DFT results

* Y2Sc2AlN5 (space group R3m), +1% uniaxial strain along [1-100]: r2SCAN volume 12.1 Å³ per atom
* MgCd2Zn3S6 (space group P3m1), P3m1 order with 29% unlike pairs: r2SCAN volume 21.9 Å³ per atom
* Co5Ga4As2 (space group R-3m): r2SCAN volume 14.3 Å³ per atom
* Ba2ZnIn3 (space group Cm): r2SCAN+rVV10 volume 30.2 Å³ per atom